Within HSE, MoPt2-type Ni2V is found to have a mean density of states in a window of roughly ±0.2 eV centred on EF of 0.609 states/eV per atom and an average Fermi velocity of 4.962 10⁵ m/s.
Within LDA, Co2CaSi2 (I4/mmm) (+2.4% (001) biaxial strain) is found to have a mean density of states in a window of roughly ±0.2 eV centred on EF of 0.596 states/eV per atom, an E_strain of 14.02 meV per atom and a ⟨σ∥⟩ (tension positive) of 5.938 GPa.
Within LDA, Cu2Au3Sb (Cmmm) is found to have a mean density of states in a window of roughly ±0.2 eV centred on EF of 0.307 states/eV per atom.
Within AM05, a (001) slab of SnZr2La (Cmcm) (thickness t = 6.6 Å) is found to have a mean density of states in a window of roughly ±0.2 eV centred on EF of 1.312 states/eV per atom.
Within LDA, a sheet of ZrTi2SnSe8 (C2/m) (1 layer) is found to have a mean density of states in a window of roughly ±0.2 eV centred on EF of 0.198 states/eV per atom.
Pt6TiY (P4/mmm) was studied in MGGAC, where its mean density of states in a window of roughly ±0.2 eV centred on EF equals 0.424 states/eV per atom.
Ge5C3 (Cm) was studied in optB88-vdW, where its mean density of states in a window of roughly ±0.2 eV centred on EF equals 0.112 states/eV per atom.
Within GGA-PBEsol, La2Ga3Ge (Pmm2) is found to have a mean density of states in a window of roughly ±0.2 eV centred on EF of 0.360 states/eV per atom, an unscreened plasma energy averaged over polarisation directions of 3.528 eV and a ⟨ρλ⟩ (orientational average) of 20.87 10⁻¹⁶ Ω m².
Cd2GaZr (I4/mmm) (lattice parameters set to ZrGaTl2 values) was studied in TM, where its mean density of states in a window of roughly ±0.2 eV centred on EF equals 0.860 states/eV per atom and its average Fermi velocity equals 4.097 10⁵ m/s.
FeRuBi2O6 (P4/mmm) (pressure: 20 GPa) was studied in GGA-PBEsol, where its mean density of states in a window of roughly ±0.2 eV centred on EF equals 0.675 states/eV per atom, its spin polarization near the Fermi level equals -53.41 % and its highest spin magnetic moment among all atomic sites equals 1.744 μB.
Zn2GaIn (Pmma) was studied in MS-PBEl, where its mean density of states in a window of roughly ±0.2 eV centred on EF equals 0.330 states/eV per atom.
B1 zirconium nitride was studied in MN15-L, where its mean density of states in a window of roughly ±0.2 eV centred on EF equals 0.316 states/eV per atom and its average Fermi velocity equals 10.73 10⁵ m/s.